Computed values

r2SCAN gives PrRh4B4 [P42/nmc] a states at the Fermi level of 0.52 per eV per atom. r2SCAN predicts that the K-Pd compound KPd2 [No. 227] has a formation energy of 0.0 eV per atom. HSE06 with spin–orbit coupling predicts that electrons in calcium yttrium telluride (CaY2Te4) [No. 10] has a highest power factor over relaxation time (300 K) of 8.0 ×10¹⁰ W/(m K² s), a highest power factor over relaxation time (600 K) of 27 ×10¹⁰ W/(m K² s) and a highest power factor over relaxation time (900 K) of 49 ×10¹⁰ W/(m K² s). r2SCAN+rVV10 predicts that non-crystalline Zr14.7Ge12.3Hf6.3O66.7 (remark: a learned potential made the glass) has an electronic dielectric constant of 3.97 and a static dielectric constant of 15.8.